Q: What does r2SCAN, quasi-harmonic to first order, at constant pressure, with the electrons' part, if any give for Sc2PS (R-3m)?
A: The r2SCAN-calculated heat capacity Cp at 300 K is 91.2 J/(mol K).

Task: estimate the r2SCAN, quasi-harmonic to first order, at constant pressure, with the electrons' part, if any result for ZnHf4C2N (#166).
Answer: r2SCAN-calculated heat capacity Cp at 300 K 166.4 J/(mol K)

Task: estimate the r2SCAN, quasi-harmonic to first order, at constant pressure, with the electrons' part, if any result for Ruddlesden-Popper TiSr2O4.
Answer: r2SCAN-calculated heat capacity Cp at 300 K 146.3 J/(mol K)
When it is measured, the heat capacity is 34.34 cal/(mol K) (298 K).

Task: estimate the r2SCAN, quasi-harmonic to first order, at constant pressure, with the electrons' part, if any result for Co2Fe5 (#166).
Answer: r2SCAN-calculated heat capacity Cp at 300 K 160.3 J/(mol K)